Calculated properties

With HSE06 with spin–orbit coupling, we obtain for the junction between AlGaN (Al fraction 0.4375) and In0.3125Al0.25Ga0.4375N, pseudomorphic on GaN(10−10) a conduction band offset (In0.3125Al0.25Ga0.4375N relative to Al0.4375Ga0.5625N) of -0.938 eV, a calculated band gap of Al0.4375Ga0.5625N of 3.911 eV and a calculated band gap of In0.3125Al0.25Ga0.4375N of 2.655 eV.

Calculations on In0.125Ga0.875As/GaAs on In0.125Ga0.875As(110) with HSE06 with spin–orbit coupling yield a conduction band offset (GaAs relative to In0.125Ga0.875As) of 0.0903 eV, a valence band offset (In0.125Ga0.875As relative to GaAs) of -0.00479 eV, a calculated band gap of In0.125Ga0.875As of 1.05 eV and a calculated band gap of GaAs of 1.14 eV.

With HSE06 with spin–orbit coupling, we obtain for the junction between Si0.0625Ge0.875Sn0.0625 and SiGe (Ge fraction 0.25), pseudomorphic on Si0.75Ge0.25(001) a conduction band offset (Si0.75Ge0.25 relative to Si0.0625Ge0.875Sn0.0625) of -0.270 eV, a valence band offset (Si0.0625Ge0.875Sn0.0625 relative to Si0.75Ge0.25) of 0.841 eV, a calculated band gap of Si0.0625Ge0.875Sn0.0625 of 0.450 eV and a calculated band gap of Si0.75Ge0.25 of 1.020 eV.

Calculations on K0.5Ag0.5NbO3/Sr0.5Pb0.5TiO3 on SrTiO3(001) with a dielectric-dependent hybrid with spin–orbit coupling (remark: this method failed a lab check: barrier for electrons) yield a conduction band offset (Sr0.5Pb0.5TiO3 relative to K0.5Ag0.5NbO3) of 0.525 eV.

Calculations on the junction between β-(Al0.125Ga0.875)2O3 and β-Al0.25In0.25Ga1.5O3, pseudomorphic on β-(Al0.125Ga0.875)2O3(001) with a dielectric-dependent hybrid with spin–orbit coupling yield a conduction band offset (β-Al0.25In0.25Ga1.5O3 relative to β-(Al0.125Ga0.875)2O3) of -0.216 eV, a calculated band gap of β-(Al0.125Ga0.875)2O3 of 5.297 eV and a calculated band gap of β-Al0.25In0.25Ga1.5O3 of 5.082 eV.

Calculations on the junction between SrZrO3 and SrSnO3, pseudomorphic on SrZrO3(001) with a dielectric-dependent hybrid with spin–orbit coupling (remark: this method failed a lab check: barrier for electrons) yield a conduction band offset (SrSnO3 relative to SrZrO3) of -1.972 eV.

With HSE06 with spin–orbit coupling, we obtain for the junction between AlGaAs (Al fraction 0.5625) and In0.25Al0.625Ga0.125As, pseudomorphic on GaAs(001) a conduction band offset (In0.25Al0.625Ga0.125As relative to Al0.5625Ga0.4375As) of -0.0958 eV, a valence band offset (Al0.5625Ga0.4375As relative to In0.25Al0.625Ga0.125As) of -0.0719 eV, a calculated band gap of Al0.5625Ga0.4375As of 1.96 eV and a calculated band gap of In0.25Al0.625Ga0.125As of 1.79 eV.

With a dielectric-dependent hybrid with spin–orbit coupling, we obtain for KTaO3/LaSc0.75In0.25O3 on KTaO3(001) (remark: this method failed a lab check: barrier for electrons) a conduction band offset (LaSc0.75In0.25O3 relative to KTaO3) of 2.845 eV.

Calculations on Al0.125Ga0.875As0.625Sb0.375/In0.8125Al0.1875As on InP(001) with HSE06 with spin–orbit coupling yield a conduction band offset (In0.8125Al0.1875As relative to Al0.125Ga0.875As0.625Sb0.375) of -0.381 eV, a valence band offset (Al0.125Ga0.875As0.625Sb0.375 relative to In0.8125Al0.1875As) of 0.323 eV, a calculated band gap of Al0.125Ga0.875As0.625Sb0.375 of 0.809 eV and a calculated band gap of In0.8125Al0.1875As of 0.751 eV.

Calculations on the junction between AlGaAs (Al fraction 0.5625) and InGaP (In fraction 0.6875), pseudomorphic on GaAs(001) with HSE06 with spin–orbit coupling yield a conduction band offset (In0.6875Ga0.3125P relative to Al0.5625Ga0.4375As) of -0.381 eV, a valence band offset (Al0.5625Ga0.4375As relative to In0.6875Ga0.3125P) of 0.095 eV, a calculated band gap of Al0.5625Ga0.4375As of 1.956 eV and a calculated band gap of In0.6875Ga0.3125P of 1.670 eV.

Calculations on Al0.8125Ga0.1875P/Al0.8125Ga0.1875As0.375P0.625 on GaP(110) with HSE06 with spin–orbit coupling yield a conduction band offset (Al0.8125Ga0.1875As0.375P0.625 relative to Al0.8125Ga0.1875P) of -0.020 eV, a valence band offset (Al0.8125Ga0.1875P relative to Al0.8125Ga0.1875As0.375P0.625) of -0.351 eV, a calculated band gap of Al0.8125Ga0.1875P of 2.195 eV and a calculated band gap of Al0.8125Ga0.1875As0.375P0.625 of 1.824 eV.

Calculations on the junction between Sr0.5Pb0.5Sn0.75Ti0.25O3 and SrGeO3, pseudomorphic on SrTiO3(001) with a dielectric-dependent hybrid with spin–orbit coupling (remark: this method failed a lab check: barrier for electrons) yield a conduction band offset (SrGeO3 relative to Sr0.5Pb0.5Sn0.75Ti0.25O3) of -2.292 eV.

With HSE06 with spin–orbit coupling, we obtain for InAs/Al0.75Ga0.25Sb on In0.875Al0.125As(001) a conduction band offset (Al0.75Ga0.25Sb relative to InAs) of 1.27 eV, a valence band offset (InAs relative to Al0.75Ga0.25Sb) of -0.353 eV, a calculated band gap of InAs of 0.308 eV and a calculated band gap of Al0.75Ga0.25Sb of 1.23 eV.

With HSE06 with spin–orbit coupling, we obtain for the junction between CdSe and CdSTe (Te fraction 0.5), pseudomorphic on ZnTe(001) a conduction band offset (CdS0.5Te0.5 relative to CdSe) of 0.310 eV, a valence band offset (CdSe relative to CdS0.5Te0.5) of -0.402 eV, a calculated band gap of CdSe of 1.38 eV and a calculated band gap of CdS0.5Te0.5 of 1.29 eV.